PdRu2La3 [No. 123] by r²SCAN => 4d-projected electron count per Pd site in the occupied bands 9.3, Pd 4d-band center vs. E_F (occupied states) -2.85 eV
CsCl-type AlPd by G0W0@r2SCAN => τ_e at 2 eV (G₀W₀) 11.9 fs, electron λ_inel (2 eV, G₀W₀) 11.3 nm, electron λ_inel (5 eV, G₀W₀) 4.2 nm, G0W0 quasiparticle lifetime of holes 2 eV below the Fermi level 7.6 fs, hot-hole inelastic mean free path λ_h at 2 eV from one-shot GW 5.9 nm